| Formula | Space group | Method | Result |
|---|---|---|---|
| AgCu₂Pd₆ | P6̄m2 | r2SCAN | (ρλ)_max (worst transport axis) 15.4 ×10⁻¹⁶ Ω m² |
| ordered YGa₄.₅Al₀.₅ | P4/mmm | r2SCAN | (ρλ)_max (worst transport axis) 14.0 ×10⁻¹⁶ Ω m² |
| Y3Mg3IrZn2 | P-62m | r2SCAN | (ρλ)_max (worst transport axis) 19.2 ×10⁻¹⁶ Ω m² |
| Rh₆WMg | P4/mmm | r2SCAN | (ρλ)_max (worst transport axis) 8.85 ×10⁻¹⁶ Ω m² |
| CuPd₃Sb | P2₁/m | r2SCAN | (ρλ)_max (worst transport axis) 22.5 ×10⁻¹⁶ Ω m² |
| MgThGe₂ | I4/mmm | r2SCAN | (ρλ)_max (worst transport axis) 310 ×10⁻¹⁶ Ω m² |
| In₂YCa | P4/mmm | r2SCAN | (ρλ)_max (worst transport axis) 17.6 ×10⁻¹⁶ Ω m² |
| ScMoB4 | Immm | r2SCAN | (ρλ)_max (worst transport axis) 14.7 ×10⁻¹⁶ Ω m² |
| Au₇Cu₃ | C2/m | r2SCAN | (ρλ)_max (worst transport axis) 12.5 ×10⁻¹⁶ Ω m² |
| Zn₃Zr₂ | P4/mbm | r2SCAN | (ρλ)_max (worst transport axis) 55.5 ×10⁻¹⁶ Ω m² |
| Pd9Bi2Te | P4/mmm | r2SCAN | (ρλ)_max (worst transport axis) 14.9 ×10⁻¹⁶ Ω m² |
| ZnGa4Al15 | P4/mmm | r2SCAN | (ρλ)_max (worst transport axis) 7.08 ×10⁻¹⁶ Ω m² |
| Pt₅PdV₂ | Pbam | r2SCAN | (ρλ)_max (worst transport axis) 12.5 ×10⁻¹⁶ Ω m²; transport spin polarization 36 % |
| LaRh6SiAs3 | P-6m2 | r2SCAN | (ρλ)_max (worst transport axis) 17.7 ×10⁻¹⁶ Ω m² |
| GaCu₃Te₄ | Pmn2₁ | r2SCAN+rVV10 | (ρλ)_max (worst transport axis) 27.6 ×10⁻¹⁶ Ω m² |
| Pd₆ZrSb | P4/mmm | r2SCAN | (ρλ)_max (worst transport axis) 23.1 ×10⁻¹⁶ Ω m² |
| Cr₃Tl₂S₆ | C2/m | r2SCAN | (ρλ)_max (worst transport axis) 99.3 ×10⁻¹⁶ Ω m²; transport spin polarization 6 % |
| Sn₃BiSe₆ | P2₁/m | r2SCAN+rVV10 | (ρλ)_max (worst transport axis) 231 ×10⁻¹⁶ Ω m² |
| Pt₂Pd₇CaSr₂ | R3̄m | r2SCAN | (ρλ)_max (worst transport axis) 24.3 ×10⁻¹⁶ Ω m²; transport spin polarization -21 % |
| Mn2TiSe6 | C2/m | r2SCAN+rVV10 | (ρλ)_max (worst transport axis) 972 ×10⁻¹⁶ Ω m² |
| La₅S₈ | I4̄ | r2SCAN+rVV10 | (ρλ)_max (worst transport axis) 166 ×10⁻¹⁶ Ω m²; transport spin polarization -100 % |
| SnAg₂Mg | P4/mmm | r2SCAN | (ρλ)_max (worst transport axis) 21.9 ×10⁻¹⁶ Ω m² |
| In₂Ca₅Sb | I4/mcm | r2SCAN | (ρλ)_max (worst transport axis) 45.1 ×10⁻¹⁶ Ω m²; transport spin polarization -56 % |
| Fe2Rh | Cmmm | r2SCAN | (ρλ)_max (worst transport axis) 21.5 ×10⁻¹⁶ Ω m²; transport spin polarization 86 % |
| NiSr₂Ge | R3m | r2SCAN+rVV10 | (ρλ)_max (worst transport axis) 115 ×10⁻¹⁶ Ω m² |
| In₆AuCa | P4/mmm | r2SCAN | (ρλ)_max (worst transport axis) 23.4 ×10⁻¹⁶ Ω m² |
| cementite-type Fe₃B | - | r2SCAN | (ρλ)_max (worst transport axis) 21.7 ×10⁻¹⁶ Ω m²; transport spin polarization 32 % |
| TiIrAl | P63/mmc | r2SCAN | (ρλ)_max (worst transport axis) 13.0 ×10⁻¹⁶ Ω m²; transport spin polarization 15 % |
| TiBiS₃ | Pnma | r2SCAN+rVV10 | (ρλ)_max (worst transport axis) 262 ×10⁻¹⁶ Ω m²; transport spin polarization 98 % |
| CrBi₂Se₄ | C2/m | r2SCAN+rVV10 | (ρλ)_max (worst transport axis) 215 ×10⁻¹⁶ Ω m²; transport spin polarization 100 % |
| GeIrTe4 | C2/m | r2SCAN+rVV10 | (ρλ)_max (worst transport axis) 30.2 ×10⁻¹⁶ Ω m² |
| Ir₉Hf₂Sc | P4/mmm | r2SCAN | (ρλ)_max (worst transport axis) 10.2 ×10⁻¹⁶ Ω m² |